| compound | space group | case | theory | result |
|---|---|---|---|---|
| tetragonal Zn2GeSiN4 | I-4 | P_Si center | HSE06 | (+1/0) donor level above the valence band 3.96 eV; (+1/0) donor level below the conduction band 0.04 eV |
| Ir(111) (Fm-3m) on a NbC(100) (Fm-3m) substrate | - | - | r²SCAN+rVV10 | separation work 3.24 J m⁻²; shortest interfacial contact distance 2.10 Å; Φ(Ir) − Φ(NbC) 2.00 eV |
| tetragonal RbLiMgPo2 | I-4m2 | - | r²SCAN+rVV10 | dNN(Li–Po) 2.89 Å; dNN(Mg–Po) 2.89 Å; dNN(Rb–Po) 3.93 Å |
| trigonal ScAl3Ga2N6 | P3m1 | - | MACE-MPA-0+D3(BJ) (machine-learned potential) | E_f -1.2 eV/atom |
| cubic PtSbSe | P213 | - | r²SCAN | superconducting gap Δ 0.13 meV; relative spread of the superconducting gap 56 %; superconducting London penetration depth 72 nm; coherence length in the superconducting state 460 nm; phonon-enhanced Sommerfeld coefficient 5.1 mJ/(K² mol of formula units); spin-summed Fermi-level DOS 0.48 per eV per atom |
| orthorhombic Ru2AgCu3 | Amm2 | +3% strain along the [001] axis, no transverse cell relaxation | AM05 | electronic density of states near the Fermi level (within about 0.2 eV) 1.161 states/eV per atom; E_strained − E_unstrained 8.909 meV atom⁻¹; tension-positive uniaxial stress 6.740 GPa |
| triclinic C8H6Cl2O2 | P-1 | - | r²SCAN+rVV10 | energy above hull (E_hull) 268 meV atom⁻¹; energy of cohesion 4.94 eV/atom; mass density 1.74 g cm⁻³ |
| hexagonal MnPt3 | P63/mmc | - | PET-OMat-S (machine-learned potential) | E_f -0.3 eV/atom |